{"compound": "trigonal AlGaN2", "space_group": "#156", "method": "PBEsol+D3", "CBM effective mass [m0]": 0.23}
{"compound": "orthorhombic TiHfPb2O6", "space_group": "#44", "method": "LDA+U", "CBM effective mass [m0]": 0.28}
{"compound": "T2-Al2MgC2", "system": "ε_[11-20] = -1%, uniaxial", "method": "DFT-PBE", "remark": "doubtful", "CBM effective mass [m0]": 0.36}
{"compound": "orthorhombic GaInBAs3", "space_group": "#44", "method": "DFT-r2SCAN", "remark": "doubtful: the gap is so narrow that the bands may be inverted", "CBM effective mass [m0]": 0.06}